Cs<sub>3</sub>Mn<sub>2</sub>O<sub>2</sub>F<sub>7</sub> (space group C2/c) by PBE+U -> unit cell volume 1096 Å³, number of formula units Z 4, volume per atom 19.58 Å³
CoAuZn5 (space group P4/mmm) by r²SCAN -> unit cell volume (7 atoms) 103.0 Å³
HfZr<sub>2</sub>N<sub>3</sub> (space group C2/m) by GGA-PBE -> unit cell volume 287.9 Å³, number of atoms in the cell 24
VHI (space group P63/mmc) by PET-OMat-S (machine-learned potential) -> unit cell volume (6 atoms) 140.3 Å³, volume per atom 23.39 Å³
TlBa2F7 (space group P21/c) by r²SCAN+rVV10 -> unit cell volume (40 atoms) 646.0 Å³
MgCaTe<sub>2</sub> (space group P4/mmm) by PET-OMAD-S+D3(BJ) (machine-learned potential) -> unit cell volume (4 atoms) 108.9 Å³, volume per atom 27.24 Å³
In<sub>2</sub>Ga<sub>2</sub>P<sub>3</sub>Sb (space group Cm) by r²SCAN -> unit cell volume 401.2 Å³, number of atoms in the cell 16, volume per atom 25.08 Å³
Rb<sub>3</sub>Cu<sub>4</sub>F<sub>12</sub> (space group Im-3m) by GGA-PBEsol -> unit cell volume (Z = 2) 506.5 Å³
CsRh(SeO4)2 (space group P-3) by r²SCAN -> unit cell volume 195.5 Å³, number of atoms in the cell 12
Ge<sub>5</sub>Si<sub>7</sub> (space group Cm) by GGA-PBEsol -> unit cell volume 509.2 Å³, number of atoms in the cell 24
CoSiN<sub>2</sub> (space group P6<sub>3</sub>/mmc) by HSE -> unit cell volume 76.52 Å³, number of atoms in the cell 8
NiAs-type vanadium monosulfide by r²SCAN -> unit cell volume (Z = 2) 52.95 Å³
Ti<sub>4</sub>InPbN<sub>2</sub> (space group P-6m2) by r²SCAN -> unit cell volume 119.0 Å³, number of atoms in the cell 8
TlCl (thallium chloride) (space group Fm-3m) by GGA-PBEsol -> unit cell volume (Z = 4) 252.6 Å³
K<sub>2</sub>Hf<sub>4</sub>Zr<sub>2</sub>C<sub>3</sub>O<sub>6</sub> (space group C2/m) by r²SCAN -> unit cell volume (Z = 2) 491.6 Å³, volume per atom 14.46 Å³
Sn<sub>3</sub>Ge (space group P-4m2) by r²SCAN -> unit cell volume 128.2 Å³, number of formula units Z 1
Ni<sub>2</sub>MgSn (space group Fm-3m) by SevenNet-0 (machine-learned potential) -> unit cell volume (Z = 4) 233.1 Å³
HfGeN<sub>2</sub> (space group R3m) by PET-OMat-S (machine-learned potential) (remark: doubtful: it relaxed to a cell whose proportions differ from the given one's by over 8%) -> unit cell volume (hexagonal axes) 160.6 Å³, number of formula units Z 3
Ba<sub>2</sub>PtAs<sub>2</sub> (space group C2/m) by PET-OMat-S (machine-learned potential) -> unit cell volume 592.9 Å³, number of formula units Z 4, volume per atom 29.64 Å³
NaLiV<sub>2</sub>Mo<sub>2</sub>O<sub>12</sub> (space group Cm) by r²SCAN+rVV10 -> unit cell volume 431.3 Å³, number of atoms in the cell 36, volume per atom 11.98 Å³
chalcopyrite zinc germanium arsenide (space group I-42d) by HSE -> unit cell volume (16 atoms) 364.6 Å³, volume per atom 22.79 Å³
NaGaSiO<sub>4</sub> (space group R3) by r²SCAN -> unit cell volume (hexagonal axes, Z = 18) 1656 Å³
PbZn<sub>4</sub>SnO<sub>4</sub> (space group P1) by r²SCAN+rVV10 -> unit cell volume (20 atoms) 310.6 Å³
YSe (yttrium monoselenide) (space group Pm-3m) by optB86b-vdW -> unit cell volume (2 atoms) 43.86 Å³